Computed values

* GeSe in Ama2: r2SCAN+D4 shear modulus of elasticity 14 GPa, elastic modulus (E) 35 GPa
* Bi2 Cu1 K1 S4 in Cmc2$_{1}$, #36, Ba$_{K}$: r2SCAN with HSE06 band edges (+/0) level relative to the valence band maximum 1.50 eV, (+/0) level's depth below the conduction band minimum 0.00 eV
* As2 S1 Te2 in P2/m, #10: BEEF-vdW cell volume per atom 27.6 A^3/atom
* Ba1 Sb2 Se4 in P2$_{1}$/c, #14, Sb$_{i}$: r2SCAN+rVV10 with HSE06 band edges (remark: further charges may be stable) ZPL energy for hole capture by the +2 charge state 0.83 eV, lattice reorganization energy λ (h⁺ capture, initial q = +2) 0.56 eV, ⟨ħω⟩ (h⁺ capture, initial q = +2) 11 meV, lower-bound Huang-Rhys factor for capture of a hole by the defect with charge +2 49.6, classical hole capture barrier (q = +2) 0.03 eV
* As2 Cr1 O7 Zn1 in P2$_{1}$/c, #14: r2SCAN+U electron effective mass at 2° from [10−1] 0.37 m₀, effective mass of electrons in the plane perpendicular to that direction 0.40 m₀
* LaYBi in Fmmm: HSE06 theoretical electronic band gap 0.00 eV
* C1 Dy1 Rh3 in Pm-3m, #221, conduction-band electrons: r2SCAN+SOC (remark: The undoped crystal's own electrons and holes change the coefficient by 10 μV/K or more up to 10²¹ per cm³ at 300 K, up to 10²¹ at 600 K and up to 10²¹ at 900 K, and the second set's often at heavier doping and lower temperature too. Those values hang on the overlap, and on giving electrons and holes the same relaxation time. r2SCAN can close a real gap. In the DFT code and without spin-orbit coupling, HSE06 gives these bands no gap) peak relaxation-time-normalized power factor at room temperature 1.2 ×10¹⁰ W/(m K² s), peak relaxation-time-normalized power factor at 600 K 4.5 ×10¹⁰ W/(m K² s), peak relaxation-time-normalized power factor at 900 K 7.4 ×10¹⁰ W/(m K² s)
* HfGe2O6 in C2/c, (100) surface, ending in O over O and Ge, from the bulk band edges: HSE06 surface IP 9.34 eV
* Cd3 Ga2 Hf1 O8 in Cm, #8, V$_{O}^{0}$ (site 4 of 8), 28-atom simulation cell: HSE06 mean radial shift ⟨Δr⟩ of the defect's first neighbours (negative if inward) 0.228 Å, maximum displacement of a host atom from its unrelaxed position 0.335 Å
* Cu1 Mn1 Ni1 Te3 in P2$_{1}$/m, #11: r2SCAN+rVV10 maximum ρλ over the transport axes 73.8 ×10⁻¹⁶ Ω m², spin polarisation of the current 30 %
* Ba3 O7 Ru1 Zr1 in I4mm, #107: r²SCAN Ru quadrupolar coupling constant C$_{Q}$ (absolute value) 94.5 MHz, highest-frequency Ru NQR line 28.2 MHz
* Mg3ZnO4 in Cm: r2SCAN+D3(BJ) cell volume per atom 11.7 A^3/atom
* Ca1 Sb2 Te4 in R-3m, #166: r2SCAN and r2SCAN+rVV10 highest infrared-active longitudinal optical mode frequency 226 cm^-1
* ordered Mg$_{0.5}$Zn$_{0.5}$Se in Pmn2$_{1}$, #31, Zn$_{Mg}$, Δμ at the growth limit of lowest defect ΔH$_{f}$: r2SCAN+rVV10 with HSE06 band edges defect formation energy at mid-gap -0.02 eV
* Mg5 Mn1 Sb4 in P3m1, #156: r2SCAN+rVV10 avg. Bader charge (Mg) 1.58 e, avg. Bader charge (Mn) 0.70 e, avg. Bader charge (Sb) -2.15 e
* F1 O3 V1 Zn1 in P2$_{1}$/m, #11: r²SCAN elastic constant C$_{44}$ 49.8 GPa, elastic constant C$_{55}$ 47.4 GPa, elastic constant C$_{66}$ 26.8 GPa, elastic constant C$_{15}$ -1.1 GPa, elastic constant C$_{25}$ -4.2 GPa, elastic constant C$_{35}$ -40.5 GPa
* CO$_{2}$ (carbon dioxide) in C222$_{1}$, #20: HSE06+BSE ground-state direct-exciton binding energy 1.381 eV, lowest bright exciton energy 7.878 eV, real part of the complex refractive index at 589 nm with excitonic effects 1.819; vs observed: CO2 (solid, Pa-3): refractive index = 1.41 (at 589 nm)
* bixbyite indium(III) oxide, Zr$_{In}$-H$_{i}$ associate: r²SCAN pairing energy (Zr$_{In}^{+}$ + H$_{i}^{+}$ -> (Zr$_{In}$-H$_{i}$)$^{2+}$, positive = bound) -0.33 eV
* Pb4LuSb3O13 in R3m: r²SCAN convex hull distance ΔE$_{hull}$ 0.0 meV per atom, cohesive energy 4.68 eV atom⁻¹, crystal density 8.62 g/cm³, E$_{form}$ (SOC) -1.744 eV atom⁻¹
* SbTeI (antimony telluroiodide) in C2/m, #12, conduction-band electrons: HSE06+SOC S at carrier concentration 1e+18 cm⁻³ and T = 900 K -536 μV/K, S at carrier concentration 1e+19 cm⁻³ and T = 900 K -352 μV/K, S at carrier concentration 1e+20 cm⁻³ and T = 900 K -173 μV/K, S at carrier concentration 1e+21 cm⁻³ and T = 900 K -58 μV/K
* amorphous La2O3, Hf on La's site: HSE06 (remark: this method missed its lab check; a learned potential made the glass; only 2 of 5 sites gave a value) 1σ site-to-site variation in the vertical trap level above E$_{V}$, charge state change 0 to +1 0.32 eV
* amorphous Sn$_{0.47}$In$_{0.4}$Ga$_{0.13}$O$_{1.735}$: r2SCAN+rVV10 (remark: a learned potential made the glass) harmonic phonon specific heat at 500 K 0.442 kJ/(kg K), harmonic phonon specific heat at 600 K 0.456 kJ/(kg K)
* GeAsTe3 in P-31m: r2SCAN+SOC magnitude of the valence-band spin splitting 0.00 meV, k-linear spin-splitting coefficient of the valence band 0.00 eV Å, conduction-band spin splitting Δ$_{c}$ 0.00 meV, conduction-band spin-splitting constant α 0.00 eV Å
* O9 V2 Zn4 in P2$_{1}$, #4, F$_{O}$, Wyckoff position 2a (0.01, 0.18, 0.08): r2SCAN with HSE06 band edges (+/0) level relative to the valence band maximum 2.92 eV, (+/0) level's depth below the conduction band minimum 1.07 eV